First-principles data

Ba2SrWSe6 (C2/m); HSE06; unit cell volume (Z = 2) 605.1 Å³
LaAgHg (P-6m2); r2SCAN; unit cell volume 76.08 Å³; number of formula units Z 1